First-principles data

SrMgGa2 in No. 160 / optPBE-vdW / cell volume (hexagonal axes, Z = 3) 322.0 Å³